First-principles data

Task: estimate the DFT (r2SCAN) result for Cs2NaCaF6 (space group Fm-3m).
Answer: theoretical insulating-spin bandgap 8.45 eV

Q: What does DFT (r2SCAN) give for rhombohedral TlBa₇B₆O₁₈ (space group R-3)?
A: The theoretical insulating-spin bandgap is 3.00 eV.

Task: estimate the r2SCAN+U+rVV10 result for Rb3KMn2Cl9 (space group P-3m1).
Answer: theoretical insulating-spin bandgap 4.45 eV

Task: estimate the r2SCAN+U result for monoclinic Tc₂FeKO₈ (space group C2/m).
Answer: theoretical insulating-spin bandgap 3.19 eV